r²SCAN gives MoNiRu in Cmcm a distance to the convex hull of 41 meV per atom, a cohesive energy per atom of 5.53 eV per atom, a Fermi-level density of states of 0.84 per eV per atom, a Sommerfeld constant without mass enhancement of 5.94 mJ/(mol K²) and a mass per unit volume of 10.79 g/cc.